Task: estimate the r2SCAN+rVV10 result for monoclinic GdGeKS$_4$ in P2$_1$, #4 (at 300 K).
Answer: lattice thermal conductivity within one 100 nm grain (a) 1.1 W/(m K), lattice thermal conductivity within one 100 nm grain (b) 1.0 W/(m K) and lattice thermal conductivity within one 100 nm grain (c) 0.51 W/(m K)

Task: estimate the r2SCAN+rVV10 result for tetragonal Cs$_2$HgO$_2$ in I4/mmm, #139 (at 300 K).
Answer: lattice thermal conductivity within one 100 nm grain (a) 1.1 W/(m K), lattice thermal conductivity within one 100 nm grain (b) 1.1 W/(m K) and lattice thermal conductivity within one 100 nm grain (c) 2.0 W/(m K)